Compound, Space group, Method, Result
monoclinic BaBiO3, C2/m, PET-OMat-S (machine-learned potential), unit cell volume (Z = 4) 345.0 Å³
Y2Pt4InGa, #164, OFR2, unit-cell volume 152.9 Å³; number of formula units Z 1
B2 AuZn, -, r2SCAN, cell volume 31.49 Å³; number of atoms in the cell 2
Ba2Au2Ag2SnGe3, #5, HISS+SOC, cell volume 471.2 Å³; number of formula units Z 2
MoWO6, #99, LDA, unit cell volume (8 atoms) 108.8 Å³
BaAu2As2, #139, r2SCAN, conventional cell volume (10 atoms) 234.6 Å³; volume per atom 23.46 Å³
In3Bi3Te2Se4, P1, GAM, unit-cell volume (Z = 1) 443.7 Å³
Sn4SSe3, #166, vdW-DF-C09, unit cell volume (hexagonal axes) 638.7 Å³; number of formula units Z 3; volume per atom 26.61 Å³
Sc2O2(SeO3), #14, r2SCAN, cell volume V 430.1 Å³; number of atoms in the cell 32; volume per atom 13.44 Å³
LiPt3Sn2, #166, r2SCAN, "unit-cell volume (hexagonal axes, Z = 3) 319.0 Å³"
Sr3YBi3, #198, r2SCAN+rVV10, cell volume V (28 atoms) 971.3 Å³
TiRuRhGe, #216, r2SCAN, unit cell volume 225.3 Å³; number of formula units Z 4
Hg2Zn3Se3Te2, #8, PBEsol, cell volume 539.6 Å³; number of formula units Z 2
SrGaSiH, #156, PBE0, unit cell volume 74.92 Å³; number of atoms in the cell 4; volume per atom 18.73 Å³
Ag7Te, #225, r2SCAN, conventional cell volume 600.3 Å³; number of atoms in the cell 32; volume per atom 18.76 Å³
Ag5GaO2, #164, r2SCAN, unit cell volume (Z = 1) 117.4 Å³
CsRb2Ga3F12, R-3m, r2SCAN, unit cell volume (hexagonal axes) 877.5 Å³; number of atoms in the cell 54
MgZn4S3Se2, R3m, PET-OMAD-S (machine-learned potential), "unit cell volume (hexagonal axes, 30 atoms) 632.4 Å³"
Co3Be4P, R-3m, r2SCAN, unit cell volume (hexagonal axes) 209.5 Å³; number of atoms in the cell 24
Zr4C3, #142, r2SCAN, cell volume V 1682 Å³; number of atoms in the cell 112
HfZrS4, #12, LDA, unit cell volume 249.1 Å³; number of atoms in the cell 12
CuH, P63mc, HSE06, volume of the conventional unit cell 32.48 Å³; number of formula units Z 2; volume per atom 8.120 Å³
In4SeS3, #164, PBE+D3(BJ), cell volume 433.7 Å³; number of atoms in the cell 16
FeNi12Zn3, #123, r2SCAN, conventional cell volume (Z = 1) 175.5 Å³
ZrHfO4, #11, PBEsol, unit cell volume 137.9 Å³; number of formula units Z 2
MgBe2B2O6, Pnnm, PBEsol, unit cell volume (22 atoms) 167.0 Å³
distrontium germanide, #225, SevenNet-0 (machine-learned potential), unit-cell volume (12 atoms) 450.1 Å³; volume per atom 37.51 Å³
AuSn2, #139, PBE, unit cell volume 145.7 Å³; number of formula units Z 2
ZrTa7C4, #156, HSEsol, conventional cell volume (Z = 1) 166.2 Å³; volume per atom 13.85 Å³
strontianite (strontium carbonate), -, HSE06, volume of the unit cell 262.2 Å³; number of formula units Z 4
Pt2ZnAl, P4/mmm, r2SCAN+rVV10, cell volume V 56.36 Å³; number of formula units Z 1
Ac2Cu, #164, r2SCAN, cell volume V 216.2 Å³; number of formula units Z 2